Simulation summary

GGA-PBE gives ZrHfO4 (P2_1/c) a cell volume (12 atoms) of 154.1 Å³ and a volume per atom of 12.84 Å³.
r2SCAN+rVV10 gives Ag2SeO4 (Fddd) a cell volume (56 atoms) of 777.8 Å³.
r2SCAN+rVV10 predicts that BaZn4S5 (P213) has a cell volume of 872.8 Å³ and a number of atoms in the cell of 40.
optB88-vdW gives skutterudite RhAs3 a cell volume of 631.7 Å³ and a number of formula units Z of 8.
r²SCAN gives ZnMg3O4 (R-3m) a cell volume (hexagonal axes) of 224.6 Å³ and a number of formula units Z of 3.
r²SCAN predicts that PtY2Lu (Pnma) has a cell volume of 437.4 Å³ and a number of formula units Z of 4.
PET-MAD-S 1.6 (machine-learned potential) predicts that RbCdYF6 (P312) has a cell volume (Z = 1) of 181.3 Å³.
MEAM (force field) gives PtCu3 (C2/m) a cell volume of 102.2 Å³, a number of atoms in the cell of 8 and a volume per atom of 12.77 Å³.
rigid-ion Morse (force field) predicts that Ti3Mg2O8 (P6_3mc) has a cell volume of 291.3 Å³, a number of formula units Z of 2 and a volume per atom of 11.20 Å³.
EAM (force field) predicts that CuTa (Pm-3m) has a cell volume (2 atoms) of 29.08 Å³.
r²SCAN gives CePd2Zn3 (P6/mmm) a cell volume (6 atoms) of 104.9 Å³.
r²SCAN predicts that Bi5MnLaCa3 (R-3m) has a cell volume (hexagonal axes, Z = 6) of 2007 Å³ and a volume per atom of 33.45 Å³.
r²SCAN predicts that Zn4AuZr (P6/mmm) has a cell volume (Z = 1) of 95.88 Å³.
r²SCAN predicts that ZrHf3C4 (Pm-3m) has a cell volume of 101.1 Å³ and a number of formula units Z of 1.
PET-MAD-S 1.6+D3(BJ) (machine-learned potential) predicts that HfSrLi2Ge2 (P-62m) has a cell volume of 356.5 Å³ and a number of formula units Z of 3.
r²SCAN gives FeTlF6 (Fm-3m) a cell volume of 544.0 Å³ and a number of atoms in the cell of 32.